Within ensemble Monte Carlo (on r2SCAN's valleys corrected by HSE06), hexagonal ordered ZnSe0.25S0.75 [P6_3mc] (bands: hse06, direction: fastest, kelvin: 300, field: 100, length: 50) is found to have an electron vd,max of 1.88 10⁷ cm/s, an applied field needed to bring electrons to 90% of their highest drift velocity of 43 kV/cm, a field strength at which the electron drift velocity vd peaks of 56 kV/cm, a percentage fall in electron velocity from its maximum on doubling the field of 36 %, a v_drift (electrons, F = 100 kV/cm) of 1.32 10⁷ cm/s and a mean electron energy ⟨E⟩ (F = 100 kV/cm) of 0.787 eV.